Simulation summary

Q: What does MACE-MPA-0 (machine-learned potential) give for Ba2Zn2GeSn (P-6m2)?
A: The compression modulus is 39 GPa.

Q: What does HSE06 give for substitutional Ge on the N site (site 2 of 3) in Ba2VN3 (Cmce) (1 in every 12 substituted)?
A: The computed width of the largest electronic gap close to E_F is 0.643 eV, the computed HOMO-LUMO energy gap ΔE_HL is 0.000 eV, the total spin magnetic moment of the cell is 1 μ_B and the highest spin magnetic moment among all atomic sites is 0.299 μ_B.

Task: estimate the r2SCAN result for Sr2MnN3 (P-1) (at 600 K).
Answer: lattice thermal conductivity κ_L of an individual 100 nm crystallite along the a axis 1.2 W/m·K, lattice contribution to the thermal conductivity along b within one grain of size 100 nm 1.7 W/m·K and phonon thermal conductivity in the c direction inside one 100 nm grain 1.8 W/m·K

Q: What does r²SCAN+rVV10 give for RbMgPuTe3 (P21/m)?
A: The average volume of rubidium atoms by Bader partitioning is 30.0 Å3, the average volume of magnesium atoms by Bader partitioning is 7.1 Å3, the average volume of plutonium atoms by Bader partitioning is 23.5 Å3 and the average volume of tellurium atoms by Bader partitioning is 52.9 Å3.

Task: estimate the r²SCAN with HSE06 band edges result for substitutional Al on the Sn site in Sr4Hf3SnO12 (P-1) (remark: further charges may be stable).
Answer: (1-/0) CTL above the VBM 1.08 eV and (1-/0) CTL below the CBM 4.85 eV

Task: estimate the LDA result for Hf2Sn (Cmmm) (+2% (100) biaxial strain).
Answer: density of states within about 0.2 eV of the Fermi energy 0.746 states/eV per atom, energy relative to the unstrained structure 7.153 meV/atom and mean biaxial stress (tension positive) 2.546 GPa

Task: estimate the r2SCAN result for YScGa (Pnma).
Answer: magnetic moment per atom 0.4 μB/atom

Task: estimate the r2SCAN result for CaZnP (C2/m).
Answer: P rms vibrational amplitude per axis at 0 K 5.1 pm, P rms vibrational amplitude per axis at 300 K 9.0 pm, Ca rms vibrational amplitude per axis at 0 K 5.2 pm, Ca rms vibrational amplitude per axis at 300 K 9.7 pm, Zn rms vibrational amplitude per axis at 0 K 4.7 pm and Zn rms vibrational amplitude per axis at 300 K 9.8 pm

Task: estimate the r2SCAN result for Sc5MgRh6 (Immm).
Answer: average volume of scandium atoms by Bader partitioning 10.0 Å3, average volume of magnesium atoms by Bader partitioning 5.4 Å3 and average volume of rhodium atoms by Bader partitioning 23.2 Å3

Task: estimate the PET-OMAD-S (machine-learned potential) result for Ge3Si2C (Cm).
Answer: E_f 0.2 eV per atom

Task: estimate the r2SCAN result for TiMnRu2 (P4/mmm).
Answer: real permittivity ε′ at 633 nm 17 and absorptive part ε_2 of the complex permittivity for 633 nm light 30

Q: What does r2SCAN give for CaCu3Ga2 (Cmcm)?
A: The plasma energy is 4.22 eV, the square root of the mean-square Fermi velocity is 5.72 ×10⁵ m/s, the interconnect figure of merit ρλ is 17.1 ×10⁻¹⁶ Ω m², the ω_p,min is 4.02 eV, the maximum plasma frequency is 4.59 eV and the ρλ along the most favorable axis is 15.4 ×10⁻¹⁶ Ω m².

Q: What does r²SCAN+U+rVV10 give for Cs2RbFeCl6 (Fm-3m)?
A: The magnetic moment per atom is 0.0 μB/atom.

Task: estimate the LDA result for SrCa2P2 (P-3m1).
Answer: m_h* (harmonic average over directions) 0.689 mₑ, shear modulus (VRH average) 24.92 GPa, polycrystalline Young's modulus (Hill) 63.52 GPa, elastic modulus C11 85.40 GPa and elastic modulus C12 39.25 GPa

Q: What does r²SCAN+U give for ZnVO3 (P-1)?
A: The elastic stiffness C24 is -2.7 GPa, the elastic stiffness C25 is -17.1 GPa, the elastic stiffness C26 is 20.5 GPa, the elastic stiffness C34 is 5.0 GPa, the elastic stiffness C35 is -16.8 GPa and the elastic stiffness C36 is 9.2 GPa.

Q: What does r²SCAN+rVV10 give for C14H12N4O4 (Pc)?
A: The average C Bader charge is 0.29 e, the average H Bader charge is 0.19 e, the average O Bader charge is -0.89 e and the average N Bader charge is -0.69 e.

Task: estimate the r²SCAN+rVV10 result for C16H18O2S (P2_1).
Answer: average C Bader charge 0.09 e, average H Bader charge 0.05 e, average O Bader charge -1.16 e and average S Bader charge -0.03 e

Q: What does r2SCAN give for Sr2Al3Si (Pmm2)?
A: The plasma energy is 2.99 eV, the square root of the mean-square Fermi velocity is 5.34 ×10⁵ m/s, the interconnect figure of merit ρλ is 30.7 ×10⁻¹⁶ Ω m², the ω_p,min is 2.81 eV, the maximum plasma frequency is 3.09 eV and the ρλ along the most favorable axis is 28.1 ×10⁻¹⁶ Ω m².

Task: estimate the r2SCAN result for Ba3In2Sn9 (Immm).
Answer: product of resistivity and electron mean free path along the least favourable axis 43.8 ×10⁻¹⁶ Ω m²

Task: estimate the r²SCAN+rVV10 with HSE06 band edges result for the ZrSiSe–SnO monolayer interface (remark: this method failed a lab check: a barrier's change between two contacts, against spectra).
Answer: n-type SBH 2.26 eV and p-type SBH 1.729 eV

Q: What does r2SCAN give for La4NiCu3 (Pm)?
A: The volume-specific absorption cross-section σ_abs/V of a small sphere in H₂O (400–700 nm) is 20 μm²/μm³ and the volume-specific absorption cross-section σ_abs/V of a small sphere in H₂O (700–1350 nm) is 4.3 μm²/μm³.

Task: estimate the r2SCAN result for Ni6Cu2N (Fm-3m).
Answer: real permittivity ε′ at 633 nm -3.1 and absorptive part ε_2 of the complex permittivity for 633 nm light 18

Q: What does r2SCAN give for NbIrP (P-62m)?
A: The Ir–P nearest-neighbor distance is 2.31 Å and the Nb–P nearest-neighbor distance is 2.48 Å.

Task: estimate the r2SCAN result for Co2Pt9Cu (P4/mmm).
Answer: DOS at E_F with SOC 0.86 per eV per atom and cohesive energy including spin-orbit coupling 5.08 eV per atom

Q: What does r²SCAN+rVV10 give for CsAuPuSe3 (Cmcm)?
A: The cesium electric field gradient (V_zz) is 6.04 ×10²¹ V/m², the η_Q(Cs) is 0.50, the magnitude of C_Q(Cs) is 0.501 MHz and the highest nuclear quadrupole resonance frequency of cesium is 0.105 MHz.

Task: estimate the r²SCAN+rVV10 result for Tl2InTaS2 (R3m).
Answer: compression modulus 52 GPa

Task: estimate the r²SCAN+U result for SrMgMo3O8 (P6_3mc) (temperature: 300).
Answer: largest principal value of the r2SCAN+U BTE lattice thermal conductivity tensor at 300 K 11.36 W/m·K, directionally averaged isotopically pure lattice thermal conductivity κ_lat at 300 K from the Boltzmann transport equation with r²SCAN+U 8.95 W/m·K, four-phonon contribution to the total scattering rate of heat-carrying phonons at 300 K (BTE, r2SCAN+U) 5.0 %, MFP above which phonons contribute half of κ_L at 300 K from the Boltzmann transport equation with r²SCAN+U 49.5 nm, κ_ph,a (300 K, r2SCAN+U BTE) 11.36 W/m·K and b-axis lattice thermal conductivity κ_l at T = 300 K from Boltzmann transport theory at the r²SCAN+U level 11.36 W/m·K

Q: What does r2SCAN give for ScTiCuZn (F-43m)?
A: The Sc 3d partial density of states at the Fermi level per eV per Sc atom is 0.74, the Ti 3d partial density of states at the Fermi level per eV per Ti atom is 0.73, the Cu 3d partial density of states at the Fermi level per eV per Cu atom is 0.11 and the Zn 3d partial density of states at the Fermi level per eV per Zn atom is 0.010.

Q: What does r²SCAN+rVV10 give for Y3MgIn4Te8 (R-3m)?
A: The yttrium electric field gradient (V_zz) is 1.03 ×10²¹ V/m², the η_Q(Y) is 0.05, the magnesium electric field gradient (V_zz) is -0.15 ×10²¹ V/m², the η_Q(Mg) is 0.00, the magnitude of C_Q(Mg) is 0.702 MHz and the highest nuclear quadrupole resonance frequency of magnesium is 0.211 MHz.

Task: estimate the r2SCAN result for Zr2V3Ni (R-3m).
Answer: computed energy band gap 0.0 eV

Task: estimate the r2SCAN result for Ti2CuZn8 (C2/m).
Answer: plasma energy 3.61 eV, square root of the mean-square Fermi velocity 4.57 ×10⁵ m/s, interconnect figure of merit ρλ 18.7 ×10⁻¹⁶ Ω m², ω_p,min 2.95 eV, maximum plasma frequency 4.45 eV and ρλ along the most favorable axis 12.2 ×10⁻¹⁶ Ω m²

Q: What does r²SCAN with HSE06 band edges give for Ga on the Ta site in wolframite-type GaTaO4 (remark: further charges may be stable)?
A: The photoluminescence linewidth at 300 K for recombination of a conduction-band electron with the defect in charge state -1 is 0.68 eV.